First-principles data

[MACE-MPA-0 (machine-learned potential)] lanthanum copper bismuth sulfide LaCu₂BiS₄ in P2/m, no. 10: cell volume (8 atoms) = 172.2 Å³
[r2SCAN] NdCuO2 in R-3m: cell volume (hexagonal axes) = 206.8 Å³, number of formula units Z = 3
[MACE-MPA-0 (machine-learned potential)] scandium indium nitride ScInN₂ in Pmma, no. 51: cell volume = 195.6 Å³, number of formula units Z = 4
[HSE06] Ca4BiSeSI in I-4m2: cell volume = 476.5 Å³, number of formula units Z = 2
[r²SCAN+rVV10] thallium silver scandium selenide Tl₂Ag₃ScSe₄ in P4₂/nnm, no. 134: cell volume (20 atoms) = 504.2 Å³, volume per atom = 25.21 Å³
[MACE-MPA-0 (machine-learned potential)] Mn₂Al intermetallic in Fmmm, no. 69: cell volume = 140.2 Å³, number of formula units Z = 4
[PBE+U] gadolinium iron silicide Gd₃FeSi₃ in C2/m, no. 12: cell volume (28 atoms) = 571.2 Å³
[r²SCAN+SOC] Cd₄ZnSTe₄ in R3m, no. 160: cell volume (hexagonal axes) = 954.0 Å³, number of formula units Z = 3, volume per atom = 31.80 Å³
[optB88-vdW] Ga₂NAs in R3m, no. 160: cell volume (hexagonal axes) = 208.2 Å³, number of formula units Z = 3
[r2SCAN] strontium zirconium oxide SrZrO₃ in P4/mbm, no. 127: cell volume (Z = 2) = 139.6 Å³
[PBEsol] InB₂As₃ in Imm2, no. 44 (remark: doubtful: it relaxed to a cell whose proportions differ from the given one's by over 8%): cell volume (12 atoms) = 209.6 Å³
[PBE+U] Cs₂CuSbF₆ in P4/mmm, no. 123: cell volume = 205.7 Å³, number of atoms in the cell = 10